Simulation summary

## As4S5 [P21]
DD-RSH-CAM with spin-orbit coupling results
computed band-gap energy: 2.90 eV

## CdMnO3 [Pnma]
r2SCAN+U results
shear modulus: 104 GPa
tensile modulus: 265 GPa

## ordered SrLiSi0.5Ge0.5 [P4mm]
HSE06 results
electronic density of states near the Fermi level (within about 0.2 eV): 0.565 states/eV per atom

## Yb2SnNbO6 [C2/m]
HSE06 results
computed E_g (direct): 0.14 eV